Gd2MgO2Se2 in P42/nmc
functional: r²SCAN
total spin moment per formula unit: 0.00 μB

CsCaYCl6 in P-31c
functional: PBE
total spin moment per formula unit: 0.00 μB

VZn in P4/mmm
functional: r²SCAN
total spin moment per formula unit: 0.00 μB

beta-zirconium nitride iodide
functional: r2SCAN+D3
total spin moment per formula unit: 0.00 μB